Simulation summary

monoclinic Cs<sub>2</sub>PaF<sub>7</sub> [C2/c], (001) surface, F termination above F and Cs, from the bulk band edges by DFT-HSE06 => surface electron affinity χ 3.01 eV
rhombohedral Sn<sub>2</sub>AsS [R-3m] by DFT-r2SCAN => ΔE<sub>f</sub> -0.18 eV/atom
triclinic C<sub>5</sub>H<sub>4</sub>As<sub>2</sub>O<sub>3</sub>Se<sub>2</sub> [P-1], at 2 GPa by r2SCAN+D4 (remark: doubtful) => hole conductivity effective mass (directional harmonic mean) 1.882 m_e
hexagonal GeSb4Te7 [P-3m1], Ge migration by the interstitial mechanism, charge: 2, path: the easiest by HSE06 on a learned potential's paths => diffusion energy barrier 0.93 eV
La2MnO2Se2 [Cmc21] by r2SCAN and HSE06 => position of the strongest infrared absorption band 303 cm⁻¹, integrated molar absorption coefficient of the strongest IR band 1215 km/mol, IR intensity summed over all modes 4904 km/mol, highest polar LO phonon frequency 552 cm⁻¹
tetragonal TaVCo<sub>2</sub>Sb<sub>2</sub> [P-4m2] by TM => net magnetic moment μ 0.33 μB per atom
monoclinic BaLaTe<sub>4</sub> [C2/m] by r2SCAN+rVV10 => √⟨u²⟩ per Cartesian component for Ba at 0 K 0.042 angstrom, √⟨u²⟩ per Cartesian component for La at 0 K 0.039 angstrom, √⟨u²⟩ per Cartesian component for Te at 0 K 0.043 angstrom
a-Zr<sub>0.6</sub>La<sub>0.4</sub>O<sub>1.8</sub> by r2SCAN+rVV10 (remark: a learned potential made the glass) => gravimetric density 5.763 g/cc, elastic modulus 105.705 GPa, mean coordination of the cations 6.490, average distance between bonded atoms 2.283 angstrom, formation energy -3.710 eV/atom
Zn3Be2O5 [P21] by DFT-r2SCAN => volume 9.5 A^3/atom
B4 MgSe, -4.5% biaxial strain in the (10-10) plane by MN12-SX => computed electronic band gap 3.70 eV [experimental value: unstrained MgSe (zinc blende, F-43m): band gap = 4.05 eV (300 K)]
monoclinic CsBeCl<sub>3</sub> [C2/m] by DFT-r2SCAN => E<sub>g</sub> (r2SCAN, no SOC) 6.72 eV
Y3Sc2Ru2 [C2/m] by DFT-r2SCAN => shear modulus G 23.2 GPa, Young's modulus E 61.9 GPa, Poisson's ratio σ 0.33, volumetric mass density 5.54 g/cc, bulk modulus B 60.7 GPa, elastic anisotropy (universal index) 1.4
orpiment (As<sub>2</sub>S<sub>3</sub>), point defect P<sub>S</sub>, site 4e at 0.17 0.1 0.15 by DFT-HSE06 => charge-state transition level (+/0) referenced to the VBM 0.70 eV, charge-state transition level (+/0) under the CBM 2.02 eV, charge-state transition level (0/−) referenced to the VBM 1.32 eV, charge-state transition level (0/−) under the CBM 1.41 eV
orthorhombic CaLaNi<sub>2</sub>Si<sub>4</sub> [Amm2] by DFT-r2SCAN => minimum nickel–silicon bond distance d<sub>min</sub> 2.29 angstrom, minimum calcium–silicon bond distance d<sub>min</sub> 3.08 angstrom, minimum lanthanum–silicon bond distance d<sub>min</sub> 3.12 angstrom
monoclinic KHoP<sub>4</sub>O<sub>12</sub> [C2/c] by DFT-r2SCAN (remark: without LO-TO splitting) => highest-frequency Γ mode without LO–TO splitting 1359 cm⁻¹
PbPtF6 [R-3m], electrons by r2SCAN+SOC => S (300 K, doping 1e+18 cm⁻³) -448 μV K⁻¹, S (300 K, doping 1e+19 cm⁻³) -255 μV K⁻¹, S (300 K, doping 1e+20 cm⁻³) -100 μV K⁻¹, S (300 K, doping 1e+21 cm⁻³) -45 μV K⁻¹